antifluorite Be₂B by DFT-PBE => unit-cell volume (12 atoms) 95.40 Å³
Sr₅Cu₂Ga [I4/mcm] by DFT (r2SCAN) => unit cell volume 1071 Å³, number of atoms in the cell 32
Sr₂PbTiO₆ [I4/m] by DFT-PBEsol => unit cell volume 263.5 Å³, number of atoms in the cell 20
Hg₂ZnS₃ [Imm2] by Stillinger-Weber (force field) => volume of the conventional unit cell 278.3 Å³, number of formula units Z 2, volume per atom 23.19 Å³
Ga₄SbAs₃ [P4̄3m] by GFN1-xTB (tight binding) => unit cell volume 202.8 Å³, number of formula units Z 1, volume per atom 25.35 Å³
HIO [Pnma] by r2SCAN+D4 => unit-cell volume (12 atoms) 258.0 Å³
Hg₃Zn₄Te₇ [I4̄m2] by Stillinger-Weber (force field) => conventional cell volume (28 atoms) 855.4 Å³
CaRh₂P₂ [I4/mmm] by DFT-PBEsol => unit cell volume (10 atoms) 152.9 Å³
PbMnI₄ [R3̄m] by DFT (LDA) => cell volume V (hexagonal axes, 18 atoms) 625.0 Å³
Si₅C₃ [P4̄3m] by DFT (LDA) => volume of the unit cell (8 atoms) 97.17 Å³
cubic AlN [F4̄3m] by DFT-PBEsol => volume of the unit cell 83.89 Å³, number of formula units Z 4, volume per atom 10.49 Å³
ordered In₀.₅Ga₀.₂₅Al₀.₂₅Sb [P3m1] by DFT-PBE => unit cell volume 266.0 Å³, number of atoms in the cell 8